Calculated properties

With r²SCAN + spin-orbit coupling, we obtain for holes in Y3LaO6 in #206 a thermoelectric power at 900 K and a carrier density of 1e+18 cm⁻³ of 832 μV/K, a thermoelectric power at 900 K and a carrier density of 1e+19 cm⁻³ of 633 μV/K, a thermoelectric power at 900 K and a carrier density of 1e+20 cm⁻³ of 435 μV/K and a thermoelectric power at 900 K and a carrier density of 1e+21 cm⁻³ of 240 μV/K.
With r²SCAN + spin-orbit coupling, we obtain for electrons in Al2Mg2Se5 in #164 a thermoelectric power at 900 K and a carrier density of 1e+18 cm⁻³ of -621 μV/K, a thermoelectric power at 900 K and a carrier density of 1e+19 cm⁻³ of -429 μV/K, a thermoelectric power at 900 K and a carrier density of 1e+20 cm⁻³ of -265 μV/K and a thermoelectric power at 900 K and a carrier density of 1e+21 cm⁻³ of -120 μV/K.